According to DFT (r2SCAN), zirconium iridium germanide (ZrIrGe) (Pnma) has a volume of the conventional unit cell of 201.2 Å³ and a number of formula units Z of 4.

According to PET-OMat-S (machine-learned potential), Er3Sb2Te (P-3m1) has a unit cell volume (Z = 1) of 174.1 Å³.

At the r2SCAN+rVV10 level, EuHAt (P4/nmm) shows a unit cell volume of 158.2 Å³ and a number of atoms in the cell of 6.

According to DFT-PBEsol, Ge2S4SbScSe (Cm) has a unit cell volume (Z = 2) of 398.1 Å³.

At the PET-OMat-S (machine-learned potential) level, Cd3PtAu2 intermetallic (P4/mmm) shows a unit cell volume (Z = 1) of 112.7 Å³.

At the DFT (r2SCAN) level, chalcopyrite BeSiN2 (I-42d) shows a unit cell volume (16 atoms) of 133.1 Å³.

According to hybrid DFT (HSE06), YInS2 (R-3m) has a unit cell volume (hexagonal axes) of 309.8 Å³ and a number of atoms in the cell of 12.

At the DFT (r2SCAN) level, Ta6NiRh (Pm-3) shows a conventional cell volume of 132.8 Å³ and a number of formula units Z of 1.

According to WC, Hg6S5Te (R3) has a volume of the unit cell (hexagonal axes) of 974.0 Å³ and a number of formula units Z of 3.

At the r2SCAN+rVV10 level, K3BiTe3 (P213) shows a unit cell volume of 1088 Å³ and a number of formula units Z of 4.

According to r2SCAN+D3(BJ), Br4C6O6Ru2 (C2/m) has a volume of the unit cell of 694.4 Å³, a number of formula units Z of 2 and a volume per atom of 19.29 Å³.

At the hybrid DFT (HSE06) level, ZrO2 (P42/nmc) shows a volume of the unit cell (6 atoms) of 67.02 Å³ and a volume per atom of 11.17 Å³.

According to PET-OMat-S (machine-learned potential), tantalum vanadium oxide (Ta3VO10) (P4mm) has a unit cell volume of 257.9 Å³ and a number of atoms in the cell of 14.

At the DFT (r2SCAN) level, scandium aluminum nitride (ScAl3N4) (P3m1) shows a volume of the conventional unit cell (8 atoms) of 90.85 Å³ and a volume per atom of 11.36 Å³.

According to DFT-PBEsol, cobalt palladium platinum germanide (Co2PdPtGe2) (Amm2) has a cell volume of 159.4 Å³ and a number of atoms in the cell of 12.

According to DFT (r2SCAN), ScGa3Al2 intermetallic (Cmmm) has a unit-cell volume of 201.7 Å³ and a number of atoms in the cell of 12.

According to DFT-PBEsol, AgBrCl5Cs2Pb (I4) has a unit cell volume of 610.6 Å³ and a number of formula units Z of 2.

At the CHGNet 0.3.0 (machine-learned potential) level, cubic BaO3Ti (Pm-3m) shows a unit cell volume (Z = 1) of 65.75 Å³.

According to MACE-MPA-0 (machine-learned potential), lithium barium titanium oxide (Li2BaTiO4) (I-42m) has a volume of the unit cell of 220.1 Å³ and a number of formula units Z of 2.

According to DFT-PBEsol, scandium zirconium nitride (ScZr5N6) (C2/m) has a unit-cell volume (24 atoms) of 280.1 Å³ and a volume per atom of 11.67 Å³.

According to r2SCAN+rVV10, barium yttrium telluride (BaY2Te4) (Pnma) has a unit-cell volume (28 atoms) of 992.9 Å³.

At the DFT (r2SCAN) level, AlGaN6Sb4 (Cm) shows a cell volume of 450.2 Å³ and a number of atoms in the cell of 24.

According to mBEEF, ε-NTi2 (P4_2/mnm) has a unit cell volume (6 atoms) of 72.96 Å³ and a volume per atom of 12.16 Å³.

At the DFT (r2SCAN) level, calcium lanthanum vanadium oxide (CaLaV2O6) (Imm2) shows a cell volume V (Z = 2) of 226.2 Å³.

According to DFT-PBEsol, LaGa intermetallic (P2_1/m) has a unit cell volume (Z = 2) of 106.1 Å³.

According to DFT-PBEsol, Cu (Fm-3m) has a unit cell volume of 45.39 Å³ and a number of atoms in the cell of 4.

At the r2SCAN+rVV10 level, As4CdGa6Se4 (F-43m) shows a volume of the unit cell (Z = 4) of 1459 Å³.

At the r2SCAN+rVV10 level, TiTa2Ru intermetallic (Immm) shows a unit cell volume (8 atoms) of 129.6 Å³.

According to vdW-DF3-opt2, Zr4NiSi (I422) has a volume of the unit cell of 222.4 Å³ and a number of atoms in the cell of 12.

According to DFT-PBEsol, Pb6Mg4Se4TeS5 (Pm) has a unit cell volume of 486.6 Å³ and a number of formula units Z of 1.

According to hybrid DFT (HSE06), lutetium actinium oxide (LuAcO3) (Imma) has a volume of the unit cell (Z = 4) of 307.6 Å³.

According to PET-MAD-S 1.6+D3(BJ) (machine-learned potential), chalcopyrite P2SiZn has a unit cell volume of 298.1 Å³ and a number of atoms in the cell of 16.